Simulation summary

[r²SCAN] Nb2VB6 [P6/mmm]: hull distance = 14 meV atom⁻¹, E_coh per atom = 6.83 eV atom⁻¹, total density of states (TDOS) at E_F = 0.35 per eV per atom, bare Sommerfeld coefficient = 7.47 mJ/(mol K²), crystal density = 6.36 g/cm3
[r²SCAN] monoclinic PdNi3Hf3As4 [No. 6]: hull distance = 30 meV atom⁻¹, E_coh per atom = 5.21 eV atom⁻¹, total density of states (TDOS) at E_F = 0.10 per eV per atom, bare Sommerfeld coefficient = 2.5 mJ/(mol K²), crystal density = 10.31 g/cm3, heat of formation with spin-orbit effects included = -0.786 eV atom⁻¹
[r²SCAN] rhombohedral Mn4As6S3 [No. 160]: hull distance = 208 meV atom⁻¹, E_coh per atom = 3.38 eV atom⁻¹, total density of states (TDOS) at E_F = 0.29 per eV per atom, bare Sommerfeld coefficient = 8.8 mJ/(mol K²), crystal density = 4.98 g/cm3
[r²SCAN] tetragonal Y5Si2Sb [No. 140]: hull distance = 34 meV atom⁻¹, E_coh per atom = 4.93 eV atom⁻¹, total density of states (TDOS) at E_F = 0.71 per eV per atom, bare Sommerfeld coefficient = 13.28 mJ/(mol K²), crystal density = 5.01 g/cm3, heat of formation with spin-orbit effects included = -0.865 eV atom⁻¹
[r²SCAN] tetragonal Cu2Ag3F7 [No. 139]: hull distance = 51 meV atom⁻¹, E_coh per atom = 3.34 eV atom⁻¹, total density of states (TDOS) at E_F = 0.15 per eV per atom, bare Sommerfeld coefficient = 4.3 mJ/(mol K²), crystal density = 6.20 g/cm3
[r²SCAN] orthorhombic NbHf [No. 74]: hull distance = 50 meV atom⁻¹, E_coh per atom = 6.35 eV atom⁻¹, total density of states (TDOS) at E_F = 1.36 per eV per atom, bare Sommerfeld coefficient = 6.40 mJ/(mol K²), crystal density = 11.22 g/cm3, heat of formation with spin-orbit effects included = 0.046 eV atom⁻¹
[r²SCAN] tetragonal AuCuTiHf [No. 99]: hull distance = 42 meV atom⁻¹, E_coh per atom = 4.93 eV atom⁻¹, total density of states (TDOS) at E_F = 0.54 per eV per atom, bare Sommerfeld coefficient = 5.12 mJ/(mol K²), crystal density = 12.09 g/cm3, heat of formation with spin-orbit effects included = -0.360 eV atom⁻¹
[r²SCAN] rhombohedral Cm5PS4 [No. 166]: hull distance = 11 meV atom⁻¹, E_coh per atom = 5.48 eV atom⁻¹, total density of states (TDOS) at E_F = 0.44 per eV per atom, bare Sommerfeld coefficient = 1.24 ×10⁻⁴ k_B/K per atom, crystal density = 10.2 g/cm3, total moment μ_tot = 0.00 μB per formula unit
[r²SCAN] Sc2V3Ge4 [P21/c]: hull distance = 0.0 meV atom⁻¹, E_coh per atom = 4.86 eV atom⁻¹, total density of states (TDOS) at E_F = 0.36 per eV per atom, bare Sommerfeld coefficient = 7.65 mJ/(mol K²), crystal density = 6.15 g/cm3
[r²SCAN] cubic PdNi5S8 [No. 216]: hull distance = 32 meV atom⁻¹, E_coh per atom = 4.09 eV atom⁻¹, total density of states (TDOS) at E_F = 0.41 per eV per atom, bare Sommerfeld coefficient = 13.6 mJ/(mol K²), crystal density = 5.03 g/cm3
[r²SCAN] tetragonal SnZrSb [No. 129]: hull distance = 2 meV atom⁻¹, E_coh per atom = 4.38 eV atom⁻¹, total density of states (TDOS) at E_F = 0.37 per eV per atom, bare Sommerfeld coefficient = 2.64 mJ/(mol K²), crystal density = 7.65 g/cm3, heat of formation with spin-orbit effects included = -0.548 eV atom⁻¹
[r²SCAN] monoclinic Zn3Ni2Ca2 [No. 12]: hull distance = 0.0 meV atom⁻¹, E_coh per atom = 2.83 eV atom⁻¹, total density of states (TDOS) at E_F = 0.51 per eV per atom, bare Sommerfeld coefficient = 8.40 mJ/(mol K²), crystal density = 5.19 g/cm3
[r²SCAN] tetragonal Al2AgCr [No. 123]: hull distance = 84 meV atom⁻¹, E_coh per atom = 3.47 eV atom⁻¹, total density of states (TDOS) at E_F = 0.24 per eV per atom, bare Sommerfeld coefficient = 2.24 mJ/(mol K²), crystal density = 5.89 g/cm3
[r²SCAN] monoclinic VPd2Te4 [No. 12]: hull distance = 54 meV atom⁻¹, E_coh per atom = 3.53 eV atom⁻¹, total density of states (TDOS) at E_F = 0.55 per eV per atom, bare Sommerfeld coefficient = 9.10 mJ/(mol K²), crystal density = 7.75 g/cm3, heat of formation with spin-orbit effects included = -0.385 eV atom⁻¹
[r²SCAN] rhombohedral Ir2Sc4Si [No. 166]: hull distance = 100 meV atom⁻¹, E_coh per atom = 5.87 eV atom⁻¹, total density of states (TDOS) at E_F = 0.43 per eV per atom, bare Sommerfeld coefficient = 7.07 mJ/(mol K²), crystal density = 7.48 g/cm3, heat of formation with spin-orbit effects included = -0.858 eV atom⁻¹
[r²SCAN] tetragonal AuRh2Hf [No. 123]: hull distance = 0.0 meV atom⁻¹, E_coh per atom = 5.92 eV atom⁻¹, total density of states (TDOS) at E_F = 0.67 per eV per atom, bare Sommerfeld coefficient = 6.36 mJ/(mol K²), crystal density = 15.29 g/cm3, heat of formation with spin-orbit effects included = -0.774 eV atom⁻¹
[r²SCAN] tetragonal Ga2AuBaGe [No. 99]: hull distance = 36 meV atom⁻¹, E_coh per atom = 3.55 eV atom⁻¹, total density of states (TDOS) at E_F = 0.36 per eV per atom, bare Sommerfeld coefficient = 4.25 mJ/(mol K²), crystal density = 8.00 g/cm3, heat of formation with spin-orbit effects included = -0.558 eV atom⁻¹
[r²SCAN] tetragonal Sn3Ni4Ca2Ge [No. 115]: hull distance = 54 meV atom⁻¹, E_coh per atom = 4.04 eV atom⁻¹, total density of states (TDOS) at E_F = 0.54 per eV per atom, bare Sommerfeld coefficient = 12.6 mJ/(mol K²), crystal density = 6.55 g/cm3, heat of formation with spin-orbit effects included = -0.397 eV atom⁻¹
[r²SCAN] Sr3Au4 [R-3]: hull distance = 21 meV atom⁻¹, E_coh per atom = 3.52 eV atom⁻¹, total density of states (TDOS) at E_F = 0.41 per eV per atom, bare Sommerfeld coefficient = 6.79 mJ/(mol K²), crystal density = 9.28 g/cm3, heat of formation with spin-orbit effects included = -0.771 eV atom⁻¹
[r²SCAN+rVV10] hexagonal Bi2RhCa6 [No. 189]: hull distance = 39 meV atom⁻¹, E_coh per atom = 3.39 eV atom⁻¹, total density of states (TDOS) at E_F = 0.26 per eV per atom, bare Sommerfeld coefficient = 5.58 mJ/(mol K²), crystal density = 4.68 g/cm3, heat of formation with spin-orbit effects included = -0.687 eV atom⁻¹
[r²SCAN] tetragonal Ag2HfSc3 [No. 123]: hull distance = 38 meV atom⁻¹, E_coh per atom = 4.18 eV atom⁻¹, total density of states (TDOS) at E_F = 0.86 per eV per atom, bare Sommerfeld coefficient = 12.12 mJ/(mol K²), crystal density = 6.97 g/cm3, heat of formation with spin-orbit effects included = -0.153 eV atom⁻¹
[r²SCAN] La3Ir2Zn4 [C2/m]: hull distance = 18 meV atom⁻¹, E_coh per atom = 4.12 eV atom⁻¹, total density of states (TDOS) at E_F = 0.63 per eV per atom, bare Sommerfeld coefficient = 13.41 mJ/(mol K²), crystal density = 8.85 g/cm3, heat of formation with spin-orbit effects included = -0.561 eV atom⁻¹
[r²SCAN] tetragonal Pt3LaAs [No. 107]: hull distance = 70 meV atom⁻¹, E_coh per atom = 5.73 eV atom⁻¹, total density of states (TDOS) at E_F = 0.47 per eV per atom, bare Sommerfeld coefficient = 5.55 mJ/(mol K²), crystal density = 13.78 g/cm3, heat of formation with spin-orbit effects included = -0.934 eV atom⁻¹
[r²SCAN+rVV10] Au2InBi2 [P63/mmc]: hull distance = 92 meV atom⁻¹, E_coh per atom = 3.09 eV atom⁻¹, total density of states (TDOS) at E_F = 0.37 per eV per atom, bare Sommerfeld coefficient = 4.30 mJ/(mol K²), crystal density = 11.93 g/cm3, heat of formation with spin-orbit effects included = 0.002 eV atom⁻¹
[r²SCAN] monoclinic Pd7Y3As4 [No. 12]: hull distance = 0.0 meV atom⁻¹, E_coh per atom = 4.74 eV atom⁻¹, total density of states (TDOS) at E_F = 0.52 per eV per atom, bare Sommerfeld coefficient = 17.2 mJ/(mol K²), crystal density = 8.75 g/cm3
[r²SCAN] monoclinic Cu6Ni5 [No. 12]: hull distance = 50 meV atom⁻¹, E_coh per atom = 4.19 eV atom⁻¹, total density of states (TDOS) at E_F = 0.82 per eV per atom, bare Sommerfeld coefficient = 21.2 mJ/(mol K²), crystal density = 9.31 g/cm3
[r²SCAN] tetragonal Sn2Co4ScGe4 [No. 121]: hull distance = 86 meV atom⁻¹, E_coh per atom = 4.25 eV atom⁻¹, total density of states (TDOS) at E_F = 0.44 per eV per atom, bare Sommerfeld coefficient = 11.3 mJ/(mol K²), crystal density = 7.68 g/cm3, heat of formation with spin-orbit effects included = -0.164 eV atom⁻¹
[r²SCAN] monoclinic Ir2Nd5 [No. 15] (remark: 4f levels left out): hull distance = 0.0 meV atom⁻¹, total density of states (TDOS) at E_F = 0.95 per eV per atom, bare Sommerfeld coefficient = 15.61 mJ/(mol K²), crystal density = 9.06 g/cm3, heat of formation with spin-orbit effects included = -0.585 eV atom⁻¹
[r²SCAN] tetragonal Al3Pt4ScLa2 [No. 115]: hull distance = 50 meV atom⁻¹, E_coh per atom = 5.72 eV atom⁻¹, total density of states (TDOS) at E_F = 0.64 per eV per atom, bare Sommerfeld coefficient = 15.1 mJ/(mol K²), crystal density = 9.70 g/cm3, heat of formation with spin-orbit effects included = -1.166 eV atom⁻¹
[r²SCAN] orthorhombic Ni4YGe [No. 65]: hull distance = 0.0 meV atom⁻¹, E_coh per atom = 4.91 eV atom⁻¹, total density of states (TDOS) at E_F = 0.65 per eV per atom, bare Sommerfeld coefficient = 9.18 mJ/(mol K²), crystal density = 7.99 g/cm3
[r²SCAN] tetragonal GaAg6Mg2 [No. 136]: hull distance = 2 meV atom⁻¹, E_coh per atom = 2.72 eV atom⁻¹, total density of states (TDOS) at E_F = 0.23 per eV per atom, bare Sommerfeld coefficient = 4.95 mJ/(mol K²), crystal density = 8.22 g/cm3
[r²SCAN] tetragonal AlInPd2Ni2Ti2 [No. 115]: hull distance = 61 meV atom⁻¹, E_coh per atom = 4.67 eV atom⁻¹, total density of states (TDOS) at E_F = 0.79 per eV per atom, bare Sommerfeld coefficient = 14.88 mJ/(mol K²), crystal density = 8.11 g/cm3